Computed values

Formula  Space group  Method  Result
Be4Se3O  P-43m  HSE06  conventional cell volume 111.8 Å³; number of atoms in the cell 8
orthorhombic Sc$_{2}$Cu$_{2}$Ra$_{4}$O$_{9}$  Fmmm  r2SCAN  conventional cell volume 1134 Å³; number of atoms in the cell 68
WZ AlAs  -  r2SCAN+D3(BJ)-ATM  conventional cell volume (4 atoms) 90.57 Å³
cubic Cd$_{4}$TeS$_{3}$  P$\bar{4}$3m  r2SCAN+rVV10  conventional cell volume 217.8 Å³; number of formula units Z 1; volume per atom 27.23 Å³
monoclinic AlInP$_{2}$  Cm  PET-MAD-S 1.6 (machine-learned potential)  conventional cell volume 368.0 Å³; number of atoms in the cell 16
tetragonal Sn$_{5}$Al$_{2}$Mn$_{3}$Si$_{4}$  P4/mmm  r2SCAN  conventional cell volume 251.6 Å³; number of formula units Z 1; volume per atom 17.97 Å³
Magnéli phase V$_{5}$O$_{9}$  -  r2SCAN  conventional cell volume 279.2 Å³; number of formula units Z 2; volume per atom 9.970 Å³
trigonal BaN$_{2}$  P3$_{1}$21  r2SCAN  conventional cell volume 167.0 Å³; number of formula units Z 3; volume per atom 18.55 Å³